Simulation summary

According to DFT-r2SCAN, SmRhGe (#62) has a shear elastic modulus of 48.7 GPa, a Young's modulus of 129 GPa, a Poisson's ratio (μ) of 0.32, a crystal density of 9.29 g/cc, a bulk modulus (K) of 117 GPa and a universal elastic anisotropy index of 0.85.
At the r2SCAN+U level, Tl2UF6 (#71) shows a shear elastic modulus of 8.9 GPa, a Young's modulus of 24.8 GPa, a Poisson's ratio (μ) of 0.40, a crystal density of 7.38 g/cc, a bulk modulus (K) of 41.5 GPa and a universal elastic anisotropy index of 5.5.
At the DFT-r2SCAN level, GaAsO4 (C2221) shows a shear elastic modulus of 20.9 GPa, a Young's modulus of 45.6 GPa, a Poisson's ratio (μ) of 0.09, a crystal density of 3.90 g/cc, a bulk modulus (K) of 18.6 GPa and a universal elastic anisotropy index of 1.8. In the lab, GaAsO4 (hexagonal, P3121) shows a density of 4.2 g/cm³ (calculated from X-ray cell).
At the DFT-r2SCAN level, FeRh4Zn2In (P4/mmm) shows a shear elastic modulus of 84.7 GPa, a Young's modulus of 222 GPa, a Poisson's ratio (μ) of 0.31, a crystal density of 10.5 g/cc, a bulk modulus (K) of 194 GPa and a universal elastic anisotropy index of 0.55.